First-principles data

- MgFeSiO<sub>4</sub> olivine, evaluated at temperature T = 600 K: r2SCAN+U median speed (heat carriers along the worst direction) 2.6 km/s, median lifetime (heat carriers along the worst direction) 2.7 ps